{"formula": "cubic Cs2LiAsI6", "sg": "Fm-3m, No. 225", "xc": "r2SCAN+rVV10", "splitting of the top two valence bands [eV]": 0.00}
{"formula": "orthorhombic cesium actinium oxide (Cs3AcO3)", "sg": "Imma, No. 74", "xc": "r2SCAN+rVV10", "splitting of the top two valence bands [eV]": 0.08}